Simulation summary

r²SCAN run on CrS4ScZn in Imma finished: energy above hull = 30 meV/atom, cohesive energy = 4.40 eV/atom, density = 3.58 g/cm³
HSE06+SOC run on AsSe2 in C2/m, electrons finished: Seebeck coefficient at 300 K (doping 1e+18 per cm³) = -400 μV/K, Seebeck coefficient at 300 K (doping 1e+19 per cm³) = -210 μV/K, Seebeck coefficient at 300 K (doping 1e+20 per cm³) = -70 μV/K, Seebeck coefficient at 300 K (doping 1e+21 per cm³) = -36 μV/K
r²SCAN run on Mg3InGaO6 in R3m finished: elastic constant (C11) = 232 GPa, elastic constant (C12) = 124 GPa, elastic constant (C13) = 101 GPa, elastic constant (C33) = 237 GPa, elastic constant (C44) = 58.5 GPa, elastic constant (C14) = -5.9 GPa
r²SCAN shifted to the HSE06 gap run on ordered CdGeAs0.5P1.5 in C2 finished: calculated onset above band gap = 0.22 eV, onset of direct absorption at 10 per μm = 2.35 eV, direct absorption at 589 nm = 5.0 per μm, efficiency of an ideal solar cell 0.5 μm thick by direct absorption = 27.7 %